{"compound": "SrTiPb2O6", "space_group": "P4mm", "method": "MACE-MPA-0 (machine-learned potential)", "remark": "doubtful: it relaxed to a cell whose proportions differ from the given one's by over 8%", "volume of the unit cell (Z = 1) [Å³]": 152.5, "volume per atom [Å³]": 15.25}
{"compound": "Hg5 S3 Te2", "space_group": "I4/mmm", "method": "PET-OMat-S (machine-learned potential)", "volume of the unit cell (20 atoms) [Å³]": 509.6}
{"compound": "Ge2 S1 Te1", "space_group": "Pm", "method": "PBE", "volume of the unit cell (4 atoms) [Å³]": 106.2, "volume per atom [Å³]": 26.54}
{"compound": "C5H2Br2S3", "space_group": "P21/c", "method": "r2SCAN+rVV10", "volume of the unit cell (Z = 4) [Å³]": 829.4}
{"compound": "Ti2NbFe5B2", "space_group": "P4/mbm", "method": "r2SCAN", "volume of the unit cell (20 atoms) [Å³]": 218.2}
{"compound": "Al1 B2 N4 Y1", "space_group": "P3m1", "method": "PBE+D3(BJ)", "volume of the unit cell (16 atoms) [Å³]": 162.1}
{"compound": "La3GaO6", "space_group": "R-3", "method": "PBEsol", "volume of the unit cell (hexagonal axes) [Å³]": 928.2, "number of formula units Z": 6, "volume per atom [Å³]": 15.47}
{"compound": "Ti4As5", "space_group": "P-3m1", "method": "r2SCAN", "volume of the unit cell (Z = 1) [Å³]": 166.1, "volume per atom [Å³]": 18.46}
{"compound": "Co2Si", "space_group": "P63/mmc", "method": "PBEsol", "volume of the unit cell (Z = 2) [Å³]": 62.49}
{"compound": "Cd1 Ce1 O1 P1", "space_group": "R-3m", "method": "MACE-MPA-0 (machine-learned potential)", "volume of the unit cell (hexagonal axes) [Å³]": 474.2, "number of formula units Z": 6}
{"compound": "Br1 Cl3 Pb2", "space_group": "P21/m", "method": "r2SCAN+rVV10", "volume of the unit cell [Å³]": 318.1, "number of formula units Z": 2}
{"compound": "Ta3Ni4", "space_group": "I4/mmm", "method": "EAM (force field)", "remark": "doubtful: it relaxed to a cell whose proportions differ from the given one's by over 8%", "volume of the unit cell (14 atoms) [Å³]": 189.6}
{"compound": "Al1 Rh2 W1", "space_group": "P4/mmm", "method": "r2SCAN+rVV10+SOC", "volume of the unit cell (4 atoms) [Å³]": 55.15}
{"compound": "Al1 In1 N3 Y1", "space_group": "I4mm", "method": "PBEsol", "volume of the unit cell (12 atoms) [Å³]": 144.5}
{"compound": "O4 Pt1 Rh1", "space_group": "Cmmm", "method": "PBEsol", "volume of the unit cell (12 atoms) [Å³]": 126.5}
{"compound": "As1 La3 P1 Se1", "space_group": "C2/c", "method": "PBEsol", "volume of the unit cell [Å³]": 659.8, "number of formula units Z": 4}
{"compound": "Al1 Li1 O8 Se2", "space_group": "C2/m", "method": "SevenNet-0+D3(BJ) (machine-learned potential)", "volume of the unit cell (24 atoms) [Å³]": 274.6, "volume per atom [Å³]": 11.44}
{"compound": "2H-ZnSe", "method": "CHGNet 0.3.0 (machine-learned potential)", "volume of the unit cell [Å³]": 94.87, "number of atoms in the cell": 4, "volume per atom [Å³]": 23.72}
{"compound": "Cs2 Hg1 O2", "space_group": "I4/mmm", "method": "PBE", "volume of the unit cell [Å³]": 301.9, "number of formula units Z": 2, "volume per atom [Å³]": 30.19}
{"compound": "F3 Tl1 Yb1", "space_group": "Pm-3m", "method": "r2SCAN+rVV10", "volume of the unit cell (5 atoms) [Å³]": 81.26}
{"compound": "C1 Nb2", "space_group": "P-3m1", "method": "MS-B86bl", "volume of the unit cell [Å³]": 42.12, "number of atoms in the cell": 3, "volume per atom [Å³]": 14.04}
{"compound": "NdPO4", "space_group": "P21/c", "method": "PBEsol", "volume of the unit cell [Å³]": 291.4, "number of formula units Z": 4}
{"compound": "Au1 In1 O1", "space_group": "P4/mmm", "method": "r2SCAN", "remark": "doubtful: it relaxed to a cell whose proportions differ from the given one's by over 8%", "volume of the unit cell [Å³]": 53.17, "number of atoms in the cell": 3}
{"compound": "Ba2 S6 Ti1 V1", "space_group": "P-3m1", "method": "PBE", "volume of the unit cell [Å³]": 228.3, "number of atoms in the cell": 10}